Simulation summary

1. Pt7Sn3 in C2/m: r²SCAN imaginary dielectric function ε_2 (interband only) at 0.5 eV 31, imaginary dielectric function ε_2 (interband only) at 0.75 eV 28, imaginary dielectric function ε_2 (interband only) at 1 eV 36, imaginary dielectric function ε_2 (interband only) at 1.25 eV 42, imaginary dielectric function ε_2 (interband only) at 1.5 eV 36, imaginary dielectric function ε_2 (interband only) at 2 eV 33
2. MgIrPd2B in P4/mmm: r²SCAN imaginary dielectric function ε_2 (interband only) at 0.5 eV 29, imaginary dielectric function ε_2 (interband only) at 0.75 eV 35, imaginary dielectric function ε_2 (interband only) at 1 eV 45, imaginary dielectric function ε_2 (interband only) at 1.25 eV 37, imaginary dielectric function ε_2 (interband only) at 1.5 eV 37, imaginary dielectric function ε_2 (interband only) at 2 eV 28
3. Ti6TaNb2 in Ibam: r²SCAN imaginary dielectric function ε_2 (interband only) at 3 eV 21, imaginary dielectric function ε_2 (interband only) at 5 eV 10
4. Ni2Pt3Au in P4/mmm: r²SCAN imaginary dielectric function ε_2 (interband only) at 0.5 eV 101, imaginary dielectric function ε_2 (interband only) at 0.75 eV 58, imaginary dielectric function ε_2 (interband only) at 1 eV 46, imaginary dielectric function ε_2 (interband only) at 1.25 eV 33, imaginary dielectric function ε_2 (interband only) at 1.5 eV 27, imaginary dielectric function ε_2 (interband only) at 2 eV 20
5. MnNiIr2 in P4/mmm: r²SCAN imaginary dielectric function ε_2 (interband only) at 0.5 eV 87, imaginary dielectric function ε_2 (interband only) at 0.75 eV 75, imaginary dielectric function ε_2 (interband only) at 1 eV 53, imaginary dielectric function ε_2 (interband only) at 1.25 eV 39, imaginary dielectric function ε_2 (interband only) at 1.5 eV 37, imaginary dielectric function ε_2 (interband only) at 2 eV 34
6. Sc5HfIr6 in Immm: r²SCAN imaginary dielectric function ε_2 (interband only) at 0.5 eV 64, imaginary dielectric function ε_2 (interband only) at 0.75 eV 33, imaginary dielectric function ε_2 (interband only) at 1 eV 30, imaginary dielectric function ε_2 (interband only) at 1.25 eV 30, imaginary dielectric function ε_2 (interband only) at 1.5 eV 24, imaginary dielectric function ε_2 (interband only) at 2 eV 12
7. Mg2Zn2Ga7 in C2/m: r²SCAN imaginary dielectric function ε_2 (interband only) at 0.5 eV 170, imaginary dielectric function ε_2 (interband only) at 0.75 eV 121, imaginary dielectric function ε_2 (interband only) at 1 eV 87, imaginary dielectric function ε_2 (interband only) at 1.25 eV 70, imaginary dielectric function ε_2 (interband only) at 1.5 eV 55, imaginary dielectric function ε_2 (interband only) at 2 eV 30
8. BaCaZn in I4mm: r²SCAN imaginary dielectric function ε_2 (interband only) at 3 eV 4.3, imaginary dielectric function ε_2 (interband only) at 5 eV 3.4
9. Pt5GeAs in P4/mmm: r²SCAN imaginary dielectric function ε_2 (interband only) at 3 eV 17, imaginary dielectric function ε_2 (interband only) at 5 eV 8.0
10. VMnAl in I4mm: r²SCAN imaginary dielectric function ε_2 (interband only) at 3 eV 19, imaginary dielectric function ε_2 (interband only) at 5 eV 8.5
11. Ca2Ir3Si5 in C2/c: r²SCAN imaginary dielectric function ε_2 (interband only) at 3 eV 10, imaginary dielectric function ε_2 (interband only) at 5 eV 11
12. LaRu2Zn3 in P6/mmm: r²SCAN imaginary dielectric function ε_2 (interband only) at 3 eV 11, imaginary dielectric function ε_2 (interband only) at 5 eV 5.3
13. Sr2CaPd4Zn3 in P-4m2: r²SCAN imaginary dielectric function ε_2 (interband only) at 3 eV 7.7, imaginary dielectric function ε_2 (interband only) at 5 eV 3.9
14. CuZnAl4 in I41/amd: r²SCAN imaginary dielectric function ε_2 (interband only) at 3 eV 23, imaginary dielectric function ε_2 (interband only) at 5 eV 4.5
15. MgAu7 in Fm-3m: r²SCAN imaginary dielectric function ε_2 (interband only) at 3 eV 8.9, imaginary dielectric function ε_2 (interband only) at 5 eV 4.6
16. NbMnRuZn in F-43m: r²SCAN imaginary dielectric function ε_2 (interband only) at 0.5 eV 39, imaginary dielectric function ε_2 (interband only) at 0.75 eV 41, imaginary dielectric function ε_2 (interband only) at 1 eV 45, imaginary dielectric function ε_2 (interband only) at 1.25 eV 35, imaginary dielectric function ε_2 (interband only) at 1.5 eV 24, imaginary dielectric function ε_2 (interband only) at 2 eV 35
17. Sr2LaZn2 in P4/mbm: r²SCAN imaginary dielectric function ε_2 (interband only) at 3 eV 5.9, imaginary dielectric function ε_2 (interband only) at 5 eV 4.1
18. Sc6CoSb2 in P-62m: r²SCAN imaginary dielectric function ε_2 (interband only) at 0.5 eV 41, imaginary dielectric function ε_2 (interband only) at 0.75 eV 28, imaginary dielectric function ε_2 (interband only) at 1 eV 25, imaginary dielectric function ε_2 (interband only) at 1.25 eV 23, imaginary dielectric function ε_2 (interband only) at 1.5 eV 21, imaginary dielectric function ε_2 (interband only) at 2 eV 15
19. Mg6In5Bi in Cmmm: r²SCAN imaginary dielectric function ε_2 (interband only) at 0.5 eV 88, imaginary dielectric function ε_2 (interband only) at 0.75 eV 64, imaginary dielectric function ε_2 (interband only) at 1 eV 40, imaginary dielectric function ε_2 (interband only) at 1.25 eV 22, imaginary dielectric function ε_2 (interband only) at 1.5 eV 18, imaginary dielectric function ε_2 (interband only) at 2 eV 19
20. Ru2MnGe in Fm-3m: r²SCAN imaginary dielectric function ε_2 (interband only) at 0.5 eV 25, imaginary dielectric function ε_2 (interband only) at 0.75 eV 20, imaginary dielectric function ε_2 (interband only) at 1 eV 19, imaginary dielectric function ε_2 (interband only) at 1.25 eV 20, imaginary dielectric function ε_2 (interband only) at 1.5 eV 21, imaginary dielectric function ε_2 (interband only) at 2 eV 25
21. Sc8Ru2Ag in Imm2: r²SCAN imaginary dielectric function ε_2 (interband only) at 0.5 eV 49, imaginary dielectric function ε_2 (interband only) at 0.75 eV 25, imaginary dielectric function ε_2 (interband only) at 1 eV 20, imaginary dielectric function ε_2 (interband only) at 1.25 eV 25, imaginary dielectric function ε_2 (interband only) at 1.5 eV 27, imaginary dielectric function ε_2 (interband only) at 2 eV 19
22. TiNbNi in Ima2: r²SCAN imaginary dielectric function ε_2 (interband only) at 0.5 eV 120, imaginary dielectric function ε_2 (interband only) at 0.75 eV 82, imaginary dielectric function ε_2 (interband only) at 1 eV 62, imaginary dielectric function ε_2 (interband only) at 1.25 eV 44, imaginary dielectric function ε_2 (interband only) at 1.5 eV 38, imaginary dielectric function ε_2 (interband only) at 2 eV 24
23. LaYRh2Ga2 in P-3m1: r²SCAN imaginary dielectric function ε_2 (interband only) at 0.5 eV 68, imaginary dielectric function ε_2 (interband only) at 0.75 eV 45, imaginary dielectric function ε_2 (interband only) at 1 eV 32, imaginary dielectric function ε_2 (interband only) at 1.25 eV 23, imaginary dielectric function ε_2 (interband only) at 1.5 eV 18, imaginary dielectric function ε_2 (interband only) at 2 eV 16
24. Ti2NbC in C2/m: r²SCAN imaginary dielectric function ε_2 (interband only) at 0.5 eV 66, imaginary dielectric function ε_2 (interband only) at 0.75 eV 38, imaginary dielectric function ε_2 (interband only) at 1 eV 32, imaginary dielectric function ε_2 (interband only) at 1.25 eV 30, imaginary dielectric function ε_2 (interband only) at 1.5 eV 24, imaginary dielectric function ε_2 (interband only) at 2 eV 20